Formula, Symmetry, Case, Theory, Remark, Change of net moment [μB]
beta-manganese dioxide, P42/mnm, "V_O^{0}, oxygen-rich environment", r2SCAN+U, -, 0.0
pabstite (BaSnSi3O9), -, "V_Si^{0}, silicon-rich environment", r²SCAN, -, 0.0
Sr2SnS4, Ama2, "neutral Sn vacancy, Sn-rich", r2SCAN+rVV10, ends as S on Sn's site beside a vacancy of S, 0.0